Computed values

DFT (r2SCAN) run on YAlTeO6 (P-31c, No. 163), at 300 kelvin finished: wavenumber below which vibrational modes carry 50% of the heat current = 81 cm-1, wavenumber below which vibrational modes carry 90% of the heat current = 201 cm-1
r2SCAN+rVV10 run on Y4GeTe4 (C2/m, No. 12), at 600 kelvin finished: wavenumber below which vibrational modes carry 50% of the heat current = 42 cm-1, wavenumber below which vibrational modes carry 90% of the heat current = 104 cm-1
DFT (r2SCAN) run on RbK2Zn2F7 (I4/mmm, No. 139), at 300 kelvin finished: wavenumber below which vibrational modes carry 50% of the heat current = 55 cm-1, wavenumber below which vibrational modes carry 90% of the heat current = 224 cm-1
r2SCAN+U run on AgNi2TeO6 (P1, No. 1), at 300 kelvin finished: wavenumber below which vibrational modes carry 50% of the heat current = 57 cm-1, wavenumber below which vibrational modes carry 90% of the heat current = 123 cm-1